Computed values

Formula; Space group; Method; Result
normal spinel magnesium aluminate; -; BEEF-vdW; unit cell volume (Z = 8) 547.7 Å³
NiBTe3; R-3; DFT (r2SCAN); "unit cell volume (hexagonal axes) 711.9 Å³; number of atoms in the cell 30"
Sc2Mg3Os; P4/mmm; DFT (r2SCAN); "unit-cell volume 125.8 Å³; number of formula units Z 1"
PdHf2Te2; I4/mmm; DFT (r2SCAN); cell volume (Z = 2) 240.8 Å³